Calculated properties

Sn3P4 in P-43m (+0.8% biaxial strain in the (111) plane) was studied in HSE06, where its atomic volume equals 25.3 Å³ per atom. Within r2SCAN, Zr4PtIn2Ga in I4mm is found to have an atomic volume of 20.2 Å³ per atom.